[HSE06] Mg6ScY (space group No. 123): cell volume (8 atoms) = 193.8 Å³
[PBE+U] Ca5Mn4O9 (space group Cm): cell volume (36 atoms) = 461.2 Å³
[PBEsol] B2 IrAl (space group Pm-3m): cell volume = 26.75 Å³, number of formula units Z = 1
[r2SCAN] CHf4N3 (space group No. 166): cell volume (hexagonal axes, 24 atoms) = 281.6 Å³
[PBEsol] Fe6Co (space group I4/mmm): cell volume = 153.2 Å³, number of atoms in the cell = 14
[r2SCANh] C2CrLiO6 (space group No. 148): cell volume (hexagonal axes) = 268.8 Å³, number of formula units Z = 3
[RPBE+D3] Cd4Te3S (space group P-43m): cell volume = 260.8 Å³, number of formula units Z = 1
[r2SCAN] LiPt2Al4 (space group R-3m): cell volume (hexagonal axes, Z = 3) = 320.2 Å³